Simulation summary

(110)-oriented Al₈Cu₄Nd surface (I4/mmm), top layer half a plane of NdCu₂, then 2 Al by r²SCAN => specific surface energy 1.42 J/m2
TaMn (P4/nmm), (102) surface by r²SCAN => specific surface energy 2.25 J/m2
CsGdS2 (R-3m), (10-11) surface, ending in half a plane of Cs over S by r2SCAN+rVV10 => specific surface energy 0.62 J/m2
CaBe5P4 (P21/c), (100) surface by r²SCAN => specific surface energy 0.61 J/m2
(001)-oriented Pt₂MgSc₃ surface (Pmc2₁) by r²SCAN => specific surface energy 1.27 J/m2
Ti4Cu2O (Fd-3m), (100) surface, ending in half a plane of Ti2O2 over 2 Cu by r²SCAN => specific surface energy 2.20 J/m2
(011̄2)-oriented Fe₃Ta₂Ge surface (R3̄m) by r²SCAN => specific surface energy 2.75 J/m2
(210)-oriented GaAuCa surface (Pnma) by r²SCAN => specific surface energy 0.92 J/m2
(100)-oriented TaCaO₃ surface (Pnma) by r²SCAN => specific surface energy 1.19 J/m2
(101̄0)-oriented Al₂MoTi₃ surface (P3̄m1), t_film = 7.7 Å by LDA (remark: doubtful: it includes the strain energy of another functional's geometry) => specific surface energy 2.56 J/m2
Ti2Pd2Sn (R-3m), (10-11) surface, 7.4 Å film by MACE-MPA-0 (machine-learned potential) => specific surface energy 1.47 J/m2
(101)-oriented Sc₃BO₆ surface (Pnma) by r²SCAN => specific surface energy 1.49 J/m2